Formula & Symmetry & Case & Functional & E_vac − E_CBM [eV] \\
\hline
BaAg2Te2 & Pnma & (001) surface, ending in Te over Ag, from the bulk band edges & DFT-HSE06 & 3.89 \\